First-principles data

We ran r²SCAN on Mo3WIn17O36 (space group P1) and found that its conventional cell volume (Z = 1) is 696.0 Å³.
When Y4P2Se3 (space group P-6m2) is calculated with LDA, the volume of the unit cell (Z = 1) is 226.4 Å³.
When Mo5VTiTa (space group I4mm) is calculated with HSE06, the unit cell volume (16 atoms) is 245.4 Å³.
We ran r2SCAN+D3(BJ) on 3R-niobium disulphide and found that its unit-cell volume (hexagonal axes) is 174.9 Å³ and its number of atoms in the cell is 9.
When zirconium disilicide (space group Cmcm) is calculated with PBEsol, the unit cell volume is 195.8 Å³ and the number of atoms in the cell is 12.
When Al2PtIr (space group P4/mmm) is calculated with HSE06, the cell volume (4 atoms) is 55.28 Å³.
We ran r²SCAN on LiSrPtSb (space group F-43m) and found that its cell volume (Z = 4) is 336.6 Å³ and its volume per atom is 21.04 Å³.
When Ag2GeS3 (space group Cmc2_1) is calculated with r²SCAN, the cell volume is 535.3 Å³, the number of formula units Z is 4 and the volume per atom is 22.31 Å³.
We ran r2SCAN-L on Zn3PdAg (space group C2/c) and found that its conventional cell volume is 301.2 Å³ and its number of formula units Z is 4.
When GaAl4YN6 (space group P3m1) is calculated with PBEsol, the unit cell volume is 140.5 Å³ and the number of atoms in the cell is 12.
We ran r²SCAN on Zn3Pd3ScMg5 (space group Imm2) and found that its cell volume V is 401.4 Å³ and its number of atoms in the cell is 24.
When InScBa2S5 (space group Cmc2_1) is calculated with r2SCAN+rVV10, the volume of the conventional unit cell is 919.8 Å³ and the number of formula units Z is 4.